Simulation summary

r2SCAN meta-GGA predicts that B$_{13}$N$_{2}$ (C2/m, monoclinic) has a percent change in lattice parameter a per 1% change in volume of 0.34, a per cent change in b-axis length for a unit-cell volume change of 1 per cent of 0.33 and an axial strain ε$_{c}$ (%) at a volume strain of 1% of 0.32.
r2SCAN meta-GGA gives CaGe(BO$_{3}$)$_{2}$ (R-3, rhombohedral) a percent change in lattice parameter a per 1% change in volume of 0.19 and an axial strain ε$_{c}$ (%) at a volume strain of 1% of 0.62.
r2SCAN meta-GGA predicts that h-ScRuSi has a percent change in lattice parameter a per 1% change in volume of 0.28 and an axial strain ε$_{c}$ (%) at a volume strain of 1% of 0.45.
r2SCAN meta-GGA gives Nb2Co2InSb (I-42d) a percent change in lattice parameter a per 1% change in volume of 0.33 and an axial strain ε$_{c}$ (%) at a volume strain of 1% of 0.33.
r²SCAN+rVV10 gives WMo$_{3}$Se$_{8}$ (P-6m2, hexagonal) a percent change in lattice parameter a per 1% change in volume of 0.13 and an axial strain ε$_{c}$ (%) at a volume strain of 1% of 0.74.
r2SCAN meta-GGA gives LaGaO3 (I4/mcm) a percent change in lattice parameter a per 1% change in volume of 0.37 and an axial strain ε$_{c}$ (%) at a volume strain of 1% of 0.26.
r2SCAN meta-GGA predicts that K3NaMo2O8 (C2/c) has a percent change in lattice parameter a per 1% change in volume of 0.48, a per cent change in b-axis length for a unit-cell volume change of 1 per cent of 0.24 and an axial strain ε$_{c}$ (%) at a volume strain of 1% of 0.28.
r2SCAN meta-GGA predicts that DyCr$_{4}$Al$_{8}$ (I4/mmm, tetragonal) has a percent change in lattice parameter a per 1% change in volume of 0.31 and an axial strain ε$_{c}$ (%) at a volume strain of 1% of 0.38.
r2SCAN meta-GGA predicts that Ba$_{2}$TaO$_{4}$ (I4/mmm, tetragonal) has a percent change in lattice parameter a per 1% change in volume of 0.30 and an axial strain ε$_{c}$ (%) at a volume strain of 1% of 0.39.
r2SCAN meta-GGA gives SrZn$_{2}$ (Imma, orthorhombic) a percent change in lattice parameter a per 1% change in volume of 0.22, a per cent change in b-axis length for a unit-cell volume change of 1 per cent of 0.33 and an axial strain ε$_{c}$ (%) at a volume strain of 1% of 0.45.
r2SCAN meta-GGA predicts that Sr$_{2}$Ta$_{2}$O$_{7}$ (Cmcm, orthorhombic) has a percent change in lattice parameter a per 1% change in volume of 0.17, a per cent change in b-axis length for a unit-cell volume change of 1 per cent of 0.52 and an axial strain ε$_{c}$ (%) at a volume strain of 1% of 0.31.
r²SCAN+rVV10 predicts that Ag$_{2}$MgSnSe$_{4}$ (I-4, tetragonal) has a percent change in lattice parameter a per 1% change in volume of 0.31 and an axial strain ε$_{c}$ (%) at a volume strain of 1% of 0.39.